Formula & Symmetry & Theory & Result \\
\hline
tetragonal LaVO4 & I41/amd & PET-MAD-S 1.6 (machine-learned potential) & volume of the conventional unit cell (Z = 4) 364.1 Å³ \\
CdHg4Se4Te & I-4m2 & Stillinger-Weber (force field) & cell volume 582.0 Å³; number of formula units Z 2 \\
AlCo3Fe2 & P-3m1 & DFT (r2SCAN) & cell volume V 68.34 Å³; number of atoms in the cell 6 \\
chalcopyrite As2GeMn & - & LAK & cell volume V 398.2 Å³; number of atoms in the cell 16 \\